crystal; space group; case; method; result
Cr₃Pd; Pm3̄n; -; TM; ΔHf 0.3 eV per atom
In₂(TeO₃)₃; Pnma; -; r2SCAN; "C11 91.9 GPa; C12 35.0 GPa; C13 40.6 GPa; C22 155 GPa; C23 30.1 GPa; C33 112 GPa"
LiBaLaTe₃; Cmcm; -; r²SCAN+rVV10; "absolute value of eQV_zz/h at the barium nucleus 22.3 MHz; highest nuclear quadrupole resonance frequency of barium 11.5 MHz; zz component of the La electric-field-gradient tensor in its principal axis system 1.43 ×10²¹ V/m²; asymmetry parameter of the electric field gradient at La 0.47; absolute value of eQV_zz/h at the lanthanum nucleus 7.14 MHz; highest nuclear quadrupole resonance frequency of lanthanum 1.49 MHz"
Al₄AsS₃; I4/mmm; +2.4% uniaxial strain along [001]; rVV10; near-Fermi-level density of states (DOS, window half-width ≈ 0.2 eV) 0.326 states/eV per atom